Sc4Mn3Al16 (space group No. 123) by r²SCAN (remark: metallic, and in good metals electrons carry most of the heat) -> bulk modulus divided by modulus of rigidity 1.65, longitudinal sound velocity 6.99 km s⁻¹, transverse wave speed cT 4.04 km s⁻¹, average sound velocity 4.49 km s⁻¹, Debye temp. 519 K, minimum lattice thermal conductivity 1.3 W m⁻¹ K⁻¹
OsOCl2 (space group No. 71) by r2SCAN+rVV10 -> bulk modulus divided by modulus of rigidity 1.45, longitudinal sound velocity 4.31 km s⁻¹, transverse wave speed cT 2.58 km s⁻¹, average sound velocity 2.86 km s⁻¹, Debye temp. 323 K, minimum lattice thermal conductivity 0.76 W m⁻¹ K⁻¹